Computed values

trigonal BaSbAsO6 (#149); WC; computed electronic band gap 3.35 eV
orthorhombic YbAuZn (#62); DFT-r2SCAN; ⟨q_Bader⟩(Yb) 1.42 e; ⟨q_Bader⟩(Au) -1.43 e; ⟨q_Bader⟩(Zn) 0.00 e
chalcopyrite CuInSe2 (I-42d); DFT-r2SCAN; bulk modulus K 61 GPa [measured: bulk modulus 62 GPa (chalcopyrite)]
tetragonal Pt2VGa (#123); DFT-r2SCAN; magnitude of the spin contribution to the vanadium magnetic moment in the presence of SOC 1.76 μ_B
Na on CdZnTe2(110); r2SCAN with HSE06 band edges (remark: this method failed a lab check: a barrier's change between two contacts on one III–V crystal; this method failed a lab check: a barrier's change between two nitrides or other such compounds on Si or Ge); n-type Schottky barrier height 0.40 eV; p-type Schottky barrier height 1.07 eV
orthorhombic Zr3TaC4 (#65); DFT-r2SCAN; σ_abs/V for a small spherical nanoparticle in water at λ = 400–700 nm 11 μm²/μm³; σ_abs/V for a small spherical nanoparticle in water at λ = 700–1350 nm 11 μm²/μm³
RbGd2CuSeS3 (Cmcm); DFT-r2SCAN; ⟨q_Bader⟩(Rb) 0.81 e; ⟨q_Bader⟩(Gd) 1.91 e; ⟨q_Bader⟩(Cu) 0.41 e; ⟨q_Bader⟩(Se) -1.10 e; ⟨q_Bader⟩(S) -1.31 e
monoclinic CaO2 (#15); DFT-r2SCAN; formation enthalpy -2.17 eV atom⁻¹ [measured: CaO2 (I4/mmm): formation enthalpy -157.5 kcal/mol, or -2.277 eV/atom]
orthorhombic CuInSTe (#24); DFT-r2SCAN; density 5.496 g/cc; mean nearest-neighbour (NN) spacing 2.451 Å; a-axis length 5.865 Å; lattice constant b 5.913 Å; c-axis length 11.78 Å; mean distance between the indium site and the 4 closest atoms 2.663 Å
hexagonal Zr3C2P (#194); DFT-r2SCAN; density of states at the Fermi energy 0.25 per eV per atom
tetragonal NaCuC2 (#123), uniaxially strained by -1% along [100]; r2SCAN+D4; lowest Γ-point phonon frequency excluding acoustic modes (imaginary reported as negative) 100.6 1/cm
Cs2AuPS4 (Pbcm); r2SCAN+rVV10; bulk modulus K 18 GPa